First-principles data

FeZnBa2O6 (Fm-3m, no. 225) by r2SCAN+U => normalized volume derivative of the magnetic moment, (V/M)(dM/dV) 0.73, bulk modulus 126 GPa
C16H24Cl2N2O4 (P-1, no. 2) by r2SCAN+rVV10 shifted to the HSE06 gap => calculated energy difference ΔE (absorption onset minus band gap) 0.03 eV, direct absorption onset at α = 10 μm⁻¹ 3.48 eV, direct absorption coefficient at 589 nm 0.00 per μm, theoretical maximum power conversion efficiency of a 0.5 μm thick solar cell from direct absorption 4.0 %
Ti2VO4 (C2/c) by r2SCAN+U => calculated Kane energy E_P of the lowest direct interband transition 0.00 eV, calculated blueshift of the optical absorption onset from the electronic band gap 0.16 eV, Δn(589 nm) 0.427, index of refraction at 589 nm 2.51
MoNa3F7 (Cm, no. 8) by HSE => largest unsigned sphere-projected magnetic moment among molybdenum sites 1.15 μB
InBiS (P21/m) by LDA => E_form -0.34 eV/atom
ZnCd2Se3 (Imm2, no. 44), p-type transport by r2SCAN + spin-orbit coupling => maximum power factor divided by relaxation time at 300 K with a Seebeck coefficient magnitude of at least 100 μV/K 6.7 ×10¹⁰ W/(m K² s), maximum power factor divided by relaxation time at 600 K with a Seebeck coefficient magnitude of at least 100 μV/K 25 ×10¹⁰ W/(m K² s)
Sc2GeS (R-3m) by r²SCAN => sulfur 3p occupation number per atom 4.8, mean energy of the filled sulfur 3p states measured from the Fermi level -4.71 eV
MgAu12In3 (P4/mmm) by r²SCAN => mean Bader effective charge Q_B of Mg 1.65 e, mean Bader effective charge Q_B of Au -0.36 e, mean Bader effective charge Q_B of In 0.90 e
In0.1875Al0.8125P/AlAs heterojunction on In0.375Al0.625P(001) by HSE06 + spin-orbit coupling => conduction band step from In0.1875Al0.8125P to AlAs 0.198 eV, valence band step from AlAs to In0.1875Al0.8125P -0.364 eV, calculated E_g(In0.1875Al0.8125P) 2.094 eV, calculated E_g(AlAs) 1.927 eV
Zn4Pt5Ni (P4/mmm, no. 123) by MACE-MPA-0 (machine-learned potential) => elastic tensor component C44 78.94 GPa, Hill-averaged Poisson ratio 0.335, speed of sound (longitudinal, polycrystalline) 4.224 km s⁻¹, transverse wave speed c_T in a polycrystalline solid 2.106 km s⁻¹, Debye temperature Θ_D from the average sound velocity 289.8 K
K2Rb2OI2 (I4/mmm, no. 139), potassium-site holmium (Ho_K) by r2SCAN+rVV10 with HSE06 band edges (remark: further charges may be stable; 4f levels left out) => (+/2+) thermodynamic transition level above the valence band edge 1.48 eV, (+/2+) thermodynamic transition level below the conduction band edge 0.96 eV, (0/+) thermodynamic transition level above the valence band edge 2.21 eV
MnCo2O6 (P-1, no. 2) by r2SCAN+U+rVV10 => calculated minimum direct energy gap 1.58 eV
Bi2BaB4O10 (P21/c, no. 14), barium vacancy defect (Vac_Ba) by HSE => (2-/2+) thermodynamic transition level above the valence band edge 0.79 eV, (2-/2+) thermodynamic transition level below the conduction band edge 3.91 eV
ordered ZnSe0.5Te0.5 (R3m, no. 160) by HSE => V/N 26.0 Å^3/atom
Ba2K2SCl4 (P4/nmm, no. 129) by r²SCAN => mass density 3.07 g/cm3, signed distance to the hull of all other phases (positive above) 61 meV atom⁻¹, cohesive energy E_c 4.00 eV/atom
LiMgPdSn-type AlCoFeTi by r²SCAN => effective LO phonon energy ħω_LO 46 meV
C11H10Cl2CuIN2S2 (010) surface (P-1, no. 2), H termination above S, C and CHS, from the bulk band edges by r2SCAN+rVV10 => conduction band minimum below the vacuum level 2.25 eV
In2Pt2Ca (P21/m, no. 11) by r²SCAN => optical dielectric constant (real part, 633 nm) -8.2, dielectric loss factor ε″ at 633 nm wavelength 17
InS (R3m), electrons by r2SCAN + spin-orbit coupling => maximum PF/τ at 300 K 1.7 ×10¹⁰ W/(m K² s), maximum PF/τ at 600 K 9.9 ×10¹⁰ W/(m K² s), maximum PF/τ at 900 K 26 ×10¹⁰ W/(m K² s)
La2B8O15 (P2/c, no. 13), at 600 K by r²SCAN => cutoff frequency for 50% of the phonon heat transport 118 cm⁻¹, cutoff frequency for 90% of the phonon heat transport 643 cm⁻¹
Rb3ThBr7 (Cm) by r2SCAN+rVV10 => V/N 39.0 Å^3/atom
amorphous Zr2Al2O7, interstitial Br, mean over sites by HSE (remark: this method failed its lab check; a learned potential made the glass) => effective correlation energy U_eff at q = 0 -0.63 eV
columbite Nb2MgO6 by r²SCAN => pressure dependence ∂ν_i/∂P of the highest-frequency vibration 3.9 cm-1/GPa, γ_i of the highest-frequency mode 0.64, lowest Grüneisen parameter among modes from 50 cm-1 upward -1.3, incompressibility 149 GPa
Cr2O5P (C2/c, no. 15) by r2SCAN+U shifted to the HSE06 gap => calculated energy difference ΔE (absorption onset minus band gap) 0.04 eV, direct absorption onset at α = 10 μm⁻¹ 2.71 eV, direct absorption coefficient at 589 nm 0.00 per μm, theoretical maximum power conversion efficiency of a 0.5 μm thick solar cell from direct absorption 9.8 %